## scheelite-type potassium periodate
DFT-r2SCAN results
conventional cell volume: 412.1 Å³
number of atoms in the cell: 24
volume per atom: 17.17 Å³

## monoclinic Zn<sub>2</sub>Sn<sub>2</sub>S<sub>3</sub>Se (No. 8)
DFT-r2SCAN results
conventional cell volume: 395.3 Å³
number of formula units Z: 2